Computed values

Within r²SCAN, rhombohedral K2Sm2IrO7 (space group R-3c, No. 167) is found to have a largest spin moment within a sphere without 4f moments of 1.16 μB and a best other order less best altermagnet of -14 meV per magnetic atom.